Computed values

FeMoV<sub>6</sub> (P4/mmm, #123), +0.8% biaxial strain parallel to (001) by v2-sregTM -> N(E) within ~0.2 eV of E<sub>F</sub> 1.035 states/eV per atom
WB4 (P63/mmc), (10-10) surface, 10.2 Å film by HSE06 hybrid DFT -> N(E) within ~0.2 eV of E<sub>F</sub> 0.187 states/eV per atom
Al<sub>2</sub>TiTa<sub>2</sub>W<sub>3</sub> (Pm, #6) by DFT-LDA -> N(E) within ~0.2 eV of E<sub>F</sub> 1.053 states/eV per atom
Pd<sub>4</sub>MnW (P4/mmm, #123) by AM05 (remark: not the ground state) -> N(E) within ~0.2 eV of E<sub>F</sub> 0.551 states/eV per atom, near-E<sub>F</sub> spin polarization 0.65 %, highest spin moment of any atom 3.804 μB
MoTiGe<sub>4</sub> (C2/m, #12) by WC -> N(E) within ~0.2 eV of E<sub>F</sub> 0.362 states/eV per atom
SnFeRuZr (F-43m, #216), (110) face, t<sub>film</sub> = 11.1 Å by r2SCAN meta-GGA (remark: doubtful) -> N(E) within ~0.2 eV of E<sub>F</sub> 0.634 states/eV per atom, near-E<sub>F</sub> spin polarization -12.92 %, highest spin moment of any atom 2.632 μB
InTi<sub>2</sub>N (R-3m, #166) by WC -> N(E) within ~0.2 eV of E<sub>F</sub> 0.626 states/eV per atom, ⟨v<sub>F</sub>⟩ 2.414 10⁵ m/s
AuTa<sub>4</sub>C<sub>2</sub>As (P-6m2, #187), +1.6% (0001) biaxial strain, out-of-plane dimension fixed by TM -> N(E) within ~0.2 eV of E<sub>F</sub> 0.365 states/eV per atom, strain energy E<sub>s</sub> 10.58 meV per atom, mean biaxial stress (tension positive) 7.458 GPa
SnInMgSb (P4mm, #99), ε = +1.5% along [001], all other strain components zero by DFT-LDA (remark: doubtful) -> N(E) within ~0.2 eV of E<sub>F</sub> 0.421 states/eV per atom, ⟨v<sub>F</sub>⟩ 8.951 10⁵ m/s
Nb<sub>2</sub>TaGe<sub>6</sub> (C222, #21), (001) face, t<sub>film</sub> = 6.7 Å by DFT (PBEsol) -> N(E) within ~0.2 eV of E<sub>F</sub> 0.990 states/eV per atom
PdAu (Pmmn, #59) by r2SCAN meta-GGA -> N(E) within ~0.2 eV of E<sub>F</sub> 0.773 states/eV per atom, directionally averaged bare plasma frequency 5.770 eV, ρ × λ (directional average) 11.27 10⁻¹⁶ Ω m²
Al<sub>3</sub>Ag<sub>5</sub>, (100) slab, thickness ≈ 9 Å, indexed as {103} in the underlying tetragonal cell, Pd substituted for the outermost Ag by DFT (PBEsol) (remark: doubtful) -> N(E) within ~0.2 eV of E<sub>F</sub> 0.380 states/eV per atom
Mg2Pd3Si (R-3m) by DFT (PBEsol) -> N(E) within ~0.2 eV of E<sub>F</sub> 0.206 states/eV per atom, modulus of rigidity (Hill average) 61.39 GPa, VRH Young's modulus 159.8 GPa, elastic constant C<sub>11</sub> 225.6 GPa, elastic constant C<sub>12</sub> 83.54 GPa, elastic constant C<sub>13</sub> 83.73 GPa
InB<sub>3</sub>PSb<sub>3</sub> (Pmm2, #25) by WC -> N(E) within ~0.2 eV of E<sub>F</sub> 0.258 states/eV per atom
PdRuLaSi<sub>2</sub> (I-4m2, #119), (100) face, t<sub>film</sub> = 10.3 Å by MGGAC -> N(E) within ~0.2 eV of E<sub>F</sub> 0.450 states/eV per atom
AgBa (Pnma, #62) by DFT (PBEsol) -> N(E) within ~0.2 eV of E<sub>F</sub> 0.694 states/eV per atom
Hf3Ga2 (P4/mbm), +3% biaxial strain in the (001) plane, other dimensions held by WC -> N(E) within ~0.2 eV of E<sub>F</sub> 1.100 states/eV per atom
ZnIrBa<sub>2</sub>O<sub>6</sub> (Fm-3m, #225), +2% biaxial strain parallel to (001) by PBEsol+SOC (remark: not the ground state) -> N(E) within ~0.2 eV of E<sub>F</sub> 0.504 states/eV per atom, highest spin moment of any atom 0.851 μB, largest absolute orbital contribution to an atom's magnetic moment 0.089 μB
Zr3MoRu2Si3 (Amm2), -1.5% uniaxial strain along [001] by r2SCAN meta-GGA (remark: doubtful: the average over energy may be far from the value at the Fermi level itself, and can even change the other way) -> N(E) within ~0.2 eV of E<sub>F</sub> 0.335 states/eV per atom
D023 Pd<sub>3</sub>Mn (I4/mmm, #139), -1.5% biaxial strain parallel to (001) by DFT (PBEsol) -> N(E) within ~0.2 eV of E<sub>F</sub> 0.941 states/eV per atom, near-E<sub>F</sub> spin polarization -1.30 %, highest spin moment of any atom 3.855 μB, strain energy E<sub>s</sub> 3.496 meV per atom, mean biaxial stress (tension positive) -2.871 GPa; vs measured: unstrained Pd3Mn (long-period Cu3Au-type superlattice, I4/mmm): ordered moment = 4.1 μB (powder, for Mn, neutron diffraction)
triiron aluminide (Fm-3m, #225) by DFT-LDA -> N(E) within ~0.2 eV of E<sub>F</sub> 1.272 states/eV per atom, ⟨v<sub>F</sub>⟩ 1.542 10⁵ m/s, near-E<sub>F</sub> spin polarization 48.21 %, highest spin moment of any atom 2.148 μB; vs measured: ordered moment = 1.46 μB (D03, for Fe, 298 K, A site, neutron diffraction)
PdSbAs (Pmn21), -0.8% biaxial strain in the (001) plane by DFT (PBEsol) -> N(E) within ~0.2 eV of E<sub>F</sub> 0.414 states/eV per atom, strain energy E<sub>s</sub> 1.690 meV per atom, mean biaxial stress (tension positive) -1.597 GPa
Cd3PtGa3Ge2 (P-62m) by HSE06 hybrid DFT (remark: doubtful) -> N(E) within ~0.2 eV of E<sub>F</sub> 0.272 states/eV per atom
Hf<sub>4</sub>C<sub>2</sub>SbTe (P-6m2, #187) by DFT (PBEsol) (remark: doubtful: the average over energy may be far from the value at the Fermi level itself, and can even change the other way) -> N(E) within ~0.2 eV of E<sub>F</sub> 0.338 states/eV per atom